Within r2SCAN+rVV10, monoclinic Ba2MgIn2Bi4 (C2/m, no. 12) is found to have a plasma frequency ωp of 3.45 eV, a root-mean-square Fermi velocity of 7.78 ×10⁵ m/s, a ρ0 × λ of 35.8 ×10⁻¹⁶ Ω m², a min. plasma freq. of 1.10 eV, a largest principal value of ωp of 4.21 eV and a ρλ product along the best axis of 22.5 ×10⁻¹⁶ Ω m².
Within HSE06 with spin–orbit coupling, holes in AgP15 (P-1) is found to have a maximum power factor divided by relaxation time at 300 K of 13 ×10¹⁰ W/(m K² s), a maximum power factor divided by relaxation time at 600 K of 20 ×10¹⁰ W/(m K² s) and a maximum power factor divided by relaxation time at 900 K of 22 ×10¹⁰ W/(m K² s).
Within DFT-r2SCAN, monoclinic La4Ni2N (C2/m, no. 12) is found to have a plasma frequency ωp of 2.46 eV, a root-mean-square Fermi velocity of 2.58 ×10⁵ m/s, a ρ0 × λ of 22.6 ×10⁻¹⁶ Ω m², a min. plasma freq. of 2.20 eV, a largest principal value of ωp of 2.76 eV and a ρλ product along the best axis of 18.2 ×10⁻¹⁶ Ω m².
monoclinic Fe2InI8 (Cm, no. 8) was studied in r2SCAN+U+rVV10, where its EFG Vzz (In) equals 4.02 ×10²¹ V/m², its asymmetry parameter η of the In EFG tensor equals 0.29, its magnitude of the In quadrupole coupling constant equals 75.1 MHz and its highest-frequency In NQR line equals 12.4 MHz.
Within r2SCAN+U, Fr2MoF6 (I4/mmm) is found to have a net spin moment of 0.22 Bohr magnetons per atom.
Within DFT-r2SCAN, cubic PtCuZnGa (F-43m, no. 216) is found to have an unscreened Drude plasma energy of 8.54 eV, an energy of the lowest plasmon mode of 2.31 eV, a photon-energy span of the clear window above the plasmon of 0.00 eV, a plasmonic quality factor −ε1/ε2 at 633 nm of 4.2, an opaque-surface solar absorptance α_sol of 23 % and a fraction of daylight transmitted by a 10-nm-thick film of 65 %.
Within r2SCAN+rVV10, monoclinic KTl2BSe3 (P21/m, no. 11) is found to have an average volume of potassium atoms by Bader partitioning of 21.4 Å^3, an average volume of thallium atoms by Bader partitioning of 31.2 Å^3, an average volume of boron atoms by Bader partitioning of 7.7 Å^3 and an average volume of selenium atoms by Bader partitioning of 33.4 Å^3.
Within DFT-r2SCAN, orthorhombic Mg7Pt2Au2 (Imm2, no. 44) is found to have a DOS at EF with SOC of 0.30 per eV per atom.
trigonal ordered HgBe2Se0.5Te2.5 (P3m1, no. 156) was studied in DFT-PBEsol, where its G_Hill equals 22.96 GPa, its polycrystalline Young's modulus (Hill) equals 60.11 GPa, its C11 equals 80.22 GPa, its C12 equals 31.87 GPa, its C13 equals 34.70 GPa and its C33 equals 117.1 GPa.
triclinic ordered BaSi0.75Ge0.25O3 (P1, no. 1) was studied in MACE-MPA-0 (machine-learned potential), where its bulk modulus B equals 52 GPa.
tetragonal LiMn2SbN (P4/mmm, no. 123) was studied in DFT-r2SCAN, where its E_f equals -0.51 eV atom⁻¹.
hexagonal Y3MnAl3Si2 (P-62m, no. 189) was studied in MS2, where its volume equals 19.1 Å³ per atom.
orthorhombic Ru2O5 (Pnma, no. 62) (double counting: following, bands: r2scan, kelvin: 600) was studied in r2SCAN+DMFT at 600 K, paramagnetic, where its DMFT gap in the paramagnetic phase equals 0.0 eV.
orthorhombic Cs2HfS3 (Cmcm, no. 63) was studied in r2SCAN+rVV10, where its volume equals 32.8 Å³ per atom.
Within DFT-r2SCAN, orthorhombic Cu48Sn15Sb (Fmm2, no. 42) is found to have a volumetric mass density of 9.13 g/cm³, an energy relative to the most stable decomposition products of 33 meV atom⁻¹, a cohesive energy of the solid of 3.69 eV atom⁻¹ and a DOS at EF of 0.24 per eV per atom.
Within DFT-r2SCAN, orthorhombic La3Rh2Zn9 (Immm, no. 71) is found to have a reflectance at 450 nm of 55 %, a reflectance at 550 nm of 59 %, a reflectance at 633 nm of 63 % and a reflectance at 650 nm of 64 %.